First-principles data

Q: What does r²SCAN give for trigonal Cr3Re7 [No. 156]?
A: The unit cell volume is 138.9 Å³, the number of atoms in the cell is 10 and the volume per atom is 13.89 Å³.

Task: estimate the r²SCAN result for trigonal CNV4 [No. 164].
Answer: unit cell volume 63.48 Å³ and number of atoms in the cell 6

Task: estimate the r²SCAN result for ThTaO4Cl [P-1].
Answer: unit cell volume 256.3 Å³ and number of atoms in the cell 14

Q: What does vdW-DF3-opt2 give for orthorhombic tantalum nickel sulfide [No. 63]?
A: The unit cell volume is 617.0 Å³ and the number of atoms in the cell is 32.

Task: estimate the HSE result for trigonal Mg2SSe3Zn2 [No. 156].
Answer: unit cell volume 190.2 Å³ and number of formula units Z 1

Q: What does r²SCAN give for rhombohedral PbSSeSr [No. 160]?
A: The unit cell volume (hexagonal axes, 12 atoms) is 345.9 Å³.

Task: estimate the r2SCAN+D3 result for RbClO3 [R3m].
Answer: unit cell volume (hexagonal axes, 15 atoms) 252.4 Å³

Task: estimate the LDA result for cubic ZnZr3 [No. 223].
Answer: unit cell volume 153.6 Å³ and number of formula units Z 2

Task: estimate the r²SCAN result for tetragonal PtRu [No. 123].
Answer: unit cell volume 28.79 Å³ and number of formula units Z 1

Task: estimate the GGA-PBEsol result for CaC2-type lutetium dicarbide.
Answer: unit cell volume 74.28 Å³ and number of formula units Z 2

Q: What does r2SCAN+rVV10 give for Na2Ge2S5 [Cmcm]?
A: The unit cell volume (Z = 8) is 1711 Å³.

Q: What does HSE give for orthorhombic AlGaO2Sc6 [No. 69]?
A: The unit cell volume is 680.2 Å³ and the number of atoms in the cell is 40.